Calculated properties

r2SCAN run on O3Pb2 [No. 14], neutral O vacancy (V_O), 4e (0.37, 0.13, 0.76), O-rich environment finished: energy of formation = 1.42 eV